Calculated properties

Within PW91, half-Heusler NiMnSb in No. 216 is found to have a magnetic moment of 4.02 μB/formula unit.

Within r2SCAN meta-GGA, Ru14B9 in P-6 is found to have a magnetic moment of 0.00 μB/formula unit.

Sr3TiN3H in Cmcm was studied in r2SCAN+rVV10, where its net magnetic moment per formula unit equals 0.00 μB.

Heusler ScPd2Sn in Fm-3m was studied in r2SCAN meta-GGA, where its total spin moment equals 0.00 μB/formula unit.

Th2SiS in No. 166 was studied in r2SCAN meta-GGA, where its net magnetic moment equals 0.00 μB/formula unit.

Within r2SCAN meta-GGA, B-type yttrium oxide is found to have a magnetic moment of 0.00 μB/formula unit.

SrLa7Al8O24 in No. 221 was studied in r2SCAN meta-GGA, where its net moment equals 0.00 μB per formula unit.

Within r2SCAN+U, NaCrF4 in C2 is found to have a net magnetic moment of 0.00 μB per formula unit.

Ca3MgPd2Ag in No. 63 was studied in r2SCAN meta-GGA, where its magnetic moment per formula unit equals 0.00 μB.

Li2MnNiO4 in No. 74 was studied in r2SCAN meta-GGA, where its total spin moment per formula unit equals 1.00 μB.

Cs2PuO2F4 in No. 12 was studied in PBEsol+SOC, where its magnetic moment equals 1.70 μB per formula unit.

Within LDA (VWN), Cs2SrMnI2Br4 in No. 139 (remark: another spin order may be lower) is found to have a total magnetic moment of 5.0 μB/formula unit.